Calculations on Mn2Fe3Co2Ni3 in P4/mmm with N12 yield a net moment of 1.0 μB per atom.
With r²SCAN, we obtain for MgTi(BO3)2 in No. 148 a net moment of 0.0 μB per atom.
Calculations on Cu3VO4 in No. 121 with HSE06+D3 yield a net moment of 0.0 μB per atom.
Calculations on MnFePd6 in P4/mmm with r²SCAN yield a net moment of 1.2 μB per atom.
Calculations on Mo4RhB4 in No. 12 with r²SCAN yield a net moment of 0.0 μB per atom.
With r²SCAN+rVV10, we obtain for Hf3ZnC2 in P63/mmc a net moment of 0.0 μB per atom.
Calculations on SrCaO(O2) in No. 129 with r²SCAN yield a net moment of 0.0 μB per atom.
With r²SCAN+rVV10, we obtain for MgBe3Se4 in No. 121 a net moment of 0.0 μB per atom.
With r²SCAN+U, we obtain for Ba3Fe2ZrO9 in No. 164 a net moment of 0.5 μB per atom.
Calculations on Mn2InSn in No. 123 with HSE (remark: not the ground state) yield a net moment of 2.2 μB per atom.
With LDA, we obtain for Ca3NiSn3 in No. 12 a net moment of 0.0 μB per atom.
Calculations on α-Ca with rVV10 yield a net moment of 0.0 μB per atom.